First-principles data

Within r2SCAN, Ni$_{2}$ZrSb (Pnma) is found to have a net magnetic moment of 0.00 μB/formula unit.
Hf6NiSb2 (P-62m) was studied in LDA, where its net moment equals 0.00 μB/formula unit.